Computed values

crystal; space group; functional; result
NiPd₃In₂; P-3m1; HSE06; conventional cell volume (6 atoms) 95.57 Å³
SrMg₂P₂O₈; R-3; r²SCAN; conventional cell volume (hexagonal axes, Z = 3) 437.0 Å³
Ti₃Ge₂Si₄; C222; PBEsol; conventional cell volume (18 atoms) 258.6 Å³
SnSeO; P3₁; PBEsol; "conventional cell volume 220.3 Å³; number of formula units Z 3"
Fe2Ni2OsIr7; Cmm2; PBEsol; "conventional cell volume 626.2 Å³; number of atoms in the cell 48"
Nb₂VW; Fm-3m; r²SCAN+SOC; "conventional cell volume 261.4 Å³; number of atoms in the cell 16; volume per atom 16.33 Å³"
CsMg₂Cd₂As₃; Pmmm; r²SCAN; conventional cell volume (Z = 1) 220.4 Å³
Au₃Cu₂Ag₃; P-4m2; PBE; "conventional cell volume 131.9 Å³; number of atoms in the cell 8; volume per atom 16.48 Å³"
Ba3Y2MoO9; C2/c; r²SCAN; conventional cell volume (Z = 4) 924.0 Å³
TaIr₃Al₂; P4/mmm; r²SCAN; conventional cell volume (Z = 1) 85.14 Å³
BaPbZrHfO₆; I-4; MACE-MPA-0+D3(BJ) (machine-learned potential); "conventional cell volume (20 atoms) 290.6 Å³; volume per atom 14.53 Å³"
Zn3CTe; Pmmm; LDA; conventional cell volume (5 atoms) 83.25 Å³